First-principles data

Calculations on the junction between AlP0.3125As0.6875 and Al0.5625In0.4375P on a (110) GaAs substrate with HSE06 with spin–orbit coupling yield a hole barrier from the first layer into the second of 0.141 eV, a calculated first layer's gap of 1.983 eV and a calculated second layer's gap of 2.196 eV. Calculations on a HfSiS (001)/Si3Ge (110) [diamond structure (100)] stack with r2SCAN+rVV10 with HSE06 band edges (remark: this method failed a lab check: a barrier's change between two metals on one substrate) yield an electron barrier of 0.674 eV and a hole barrier of 0.151 eV. Calculations on BeMg4S5 (space group I-4m2, No. 119) with HSE06 hybrid DFT yield a calculated smallest direct gap of 4.565 eV. Calculations on a neutral Mo vacancy (V_{Mo}) in alpha-NiMoO4 (space group C2/m, No. 12) (site 4i at 0.22 0 0.86, Mo-rich) with r2SCAN+U yield a change of net moment of -2 μB.